{"compound": "MnPdSn", "space_group": "F-43m", "method": "r²SCAN+rVV10", "total magnetic moment per atom [Bohr magnetons per atom]": 1.34}
{"compound": "AsHfI", "space_group": "Pmmn", "method": "HSE06+D3", "total magnetic moment per atom [Bohr magnetons per atom]": 0.00}